## Mg$_9$InBi$_2$ in P4/mmm, tetragonal, (001)-oriented surface, outermost layer 2 Mg, subsurface MgBi
DFT (r2SCAN) results
WF: 3.94 eV

## Li3Ni2Zn8 in I-43m, (110) surface, no spin
DFT (r2SCAN) results
WF: 3.88 eV

## AgBr2 in P4/nmm, (113) surface
r2SCAN+rVV10 results
WF: 6.51 eV

## Sr$_2$Ru$_3$O$_{10}$ in P$\bar{1}$, triclinic, (201)-oriented surface, outermost layer RuO$_6$ (out of Ru$_2$O$_{10}$), subsurface O
DFT (r2SCAN) results
WF: 5.40 eV

## C14 MgCo$_2$ in P6$_3$/mmc, hexagonal, (0001)-oriented surface, outermost layer Co, subsurface Mg
DFT (r2SCAN) results
WF: 3.53 eV

## Sr$_2$Pd in Pnma, orthorhombic, (101)-oriented surface, outermost layer Sr, subsurface Pd
DFT (r2SCAN) results
WF: 2.51 eV

## Hf$_{10}$Ga$_7$ in P$\bar{3}$1m, trigonal, (11$\bar{2}$2)-oriented surface
DFT (r2SCAN) results
WF: 4.07 eV

## CaNi$_3$ in R$\bar{3}$m, rhombohedral, (01$\bar{1}$2)-oriented surface, outermost layer 3 Ni, subsurface Ca
DFT (r2SCAN) results
WF: 3.49 eV

## AuIn2 in P21/m, (001) surface, ending in In over Au
DFT (r2SCAN) results
WF: 4.25 eV

## Mn$_3$Bi$_2$Sb in P6$_3$/mmc, hexagonal, (11$\bar{2}$2)-oriented surface
DFT (r2SCAN) results
WF: 4.27 eV

## Y$_3$Ni$_2$Ge$_3$ in Cmcm, orthorhombic, (010)-oriented surface, outermost layer 2 Y, subsurface 2 Ge
DFT (r2SCAN) results
WF: 2.91 eV

## SrAl$_2$H$_2$ in P$\bar{3}$m1, trigonal, (0001)-oriented surface, outermost layer half a plane of Sr, subsurface H
DFT (r2SCAN) results
WF: 1.34 eV